DFT results

Q: What does r²SCAN+rVV10 give for Rb2S5 (P212121) (remark: without LO-TO splitting)?
A: The maximum zone-center phonon frequency (no LO-TO splitting) is 505 cm^-1.

Task: estimate the HSE06 + SOC result for the interface of In0.9375Ga0.0625As0.9375Sb0.0625 with AlGaSb (Al fraction 0.4375), (001) orientation, at the in-plane lattice constant of Al0.4375Ga0.5625Sb.
Answer: band offset CBM(second layer) − CBM(first layer) 1.271 eV, band offset VBM(first layer) − VBM(second layer) -0.285 eV, calculated bandgap of the first layer 0.139 eV and calculated bandgap of the second layer 1.125 eV

Task: estimate the r²SCAN+U+rVV10 result for K3Mn2SnCl9 (P-3m1).
Answer: energy above hull (E_hull) 63 meV/atom, crystallographic density D_x 2.66 g/cm^3 and spin-orbit-corrected formation energy per atom -1.749 eV atom⁻¹

Q: What does r²SCAN give for rhombohedral Dy(HCO2)3 (dysprosium formate) (R3m, #160)?
A: The E_form is -1.55 eV atom⁻¹.